When SnTeSe (P$\bar{3}$m1, #164) (periodic 2/2 multilayer) is calculated with HSE06+D3(BJ), the calculated E$_{gap}$ is 0.00 eV. We ran r²SCAN on InPt$_{4}$P (P4/mmm, #123) and found that its calculated E$_{gap}$ is 0.00 eV. When LaKS$_{4}$ (P4/nbm, #125) is calculated with HSE, the calculated E$_{gap}$ is 2.28 eV. We ran HSE on Sn$_{3}$RuSr (I4mm, #107) and found that its calculated E$_{gap}$ is 0.00 eV. We ran GAM on Ga$_{5}$In$_{2}$P$_{7}$ (R3m, #160) (uniaxially strained by +3% along [0001]) and found that its calculated E$_{gap}$ is 1.19 eV. When Ti$_{2}$Hf$_{3}$SSe$_{9}$ (P3m1, #156) is calculated with HSE, the calculated E$_{gap}$ is 0.55 eV. When a (100)-oriented film of Zn$_{4}$ZrHf (~8 Å slab cut parallel to {11-20} of the hexagonal parent structure, with Hg occupying the outermost Zn sites) is calculated with HSE, the calculated E$_{gap}$ is 0.00 eV. We ran HSE on CsPuGeS3 (P21/m) and found that its calculated E$_{gap}$ is 1.39 eV. When NdFeTe3 (Pnma) is calculated with r²SCAN+rVV10 (remark: 4f levels left out), the calculated E$_{gap}$ is 0.00 eV. When Al$_{2}$Ga$_{3}$BAs$_{6}$ (P3m1, #156) is calculated with CAM-B3LYP, the calculated E$_{gap}$ is 3.33 eV. When WV$_{2}$CrN$_{4}$ (P$\bar{6}$m2, #187) (uniaxially strained by -3% along [0001]) is calculated with PBEsol+DMFT, the calculated E$_{gap}$ is 0.00 eV. We ran HSE on ZnAgPt$_{2}$ (P4/mmm, #123) (under 6 GPa) and found that its calculated E$_{gap}$ is 0.00 eV. Measurements on unstrained VO2 (phase not stated) find a band gap of 0.67 eV (semiconducting state, below transition). When tetragonal rutile VO$_{2}$ ((110) biaxial strain, ε = +1.5%) is calculated with HSEsol, the calculated E$_{gap}$ is 0.00 eV. When SrC$_{2}$-I is calculated with HSE, the calculated E$_{gap}$ is 2.98 eV. We ran GGA-PBEsol on Nb2CoAl4 (Cm) (spins alternating (010) planes) and found that its calculated E$_{gap}$ is 0.00 eV. We ran WC on Ta5Fe4Co (P4/mmm) and found that its calculated E$_{gap}$ is 0.00 eV. We ran r²SCAN+SOC on Zn$_{2}$Ti (P$\bar{6}$2m, #189) (with the lattice vectors of ScZn$_{2}$) and found that its calculated E$_{gap}$ is 0.00 eV. When cubic double perovskite NbGdBa$_{2}$O$_{6}$ is calculated with HSE, the calculated E$_{gap}$ is 4.43 eV. We ran r²SCAN on CoTa$_{5}$ (Cmmm, #65) and found that its calculated E$_{gap}$ is 0.00 eV. We ran HSE on Cs$_{2}$Po$_{2}$Se$_{3}$ (C2/m, #12) and found that its calculated E$_{gap}$ is 0.00 eV. When Nb2RuMo2 (I4/mmm) is calculated with HSE, the calculated E$_{gap}$ is 0.00 eV. In the lab, OsS2 (Pa-3) shows an optical gap of 2.0 eV (pyrite, polycrystal). When pyrite-type OsS2 (Pa-3) is calculated with HSE, the calculated E$_{gap}$ is 0.75 eV. When AgB3O5 (Pna21) is calculated with HSE, the calculated E$_{gap}$ is 4.01 eV. Measurements on CVMo (hexagonal) find a band gap of 0 eV (a metal, no gap). We ran GGA-PBEsol on CVMo (P$\bar{3}$m1, #164) (periodic 4/4 multilayer) and found that its calculated E$_{gap}$ is 0.00 eV. When Bi$_{3}$Pt$_{2}$Ba$_{3}$ (Cmcm, #63) is calculated with r²SCAN+rVV10, the calculated E$_{gap}$ is 0.00 eV. When V2Pd3Pt (Pmm2) is calculated with r²SCAN, the calculated E$_{gap}$ is 0.00 eV. We ran HSE on GeWF$_{6}$ (R$\bar{3}$, #148) and found that its calculated E$_{gap}$ is 2.00 eV. We ran HSE on Y$_{2}$PmK$_{3}$Se$_{6}$ (C2/m, #12) (remark: 4f levels left out) and found that its calculated E$_{gap}$ is 2.72 eV. We ran r²SCAN on PtIr$_{6}$W$_{5}$ (Immm, #71) and found that its calculated E$_{gap}$ is 0.00 eV. We ran GGA-PBEsol on Sn$_{2}$Ta$_{2}$La (I4/mmm, #139) and found that its calculated E$_{gap}$ is 0.00 eV. We ran HSE on SnBa$_{2}$S$_{4}$ (P2$_{1}$/m, #11) and found that its calculated E$_{gap}$ is 3.17 eV. When AgCo$_{2}$Si$_{2}$ (P4/mbm, #127) (with the lattice vectors of Co$_{2}$CuSi$_{2}$) is calculated with SCAN+rVV10, the calculated E$_{gap}$ is 0.00 eV.